Calculated properties

| Formula | Space group | Theory | Volume [Å³ per atom] |
|---|---|---|---|
| SnPd6Mg | P4/mmm | r²SCAN | 16 |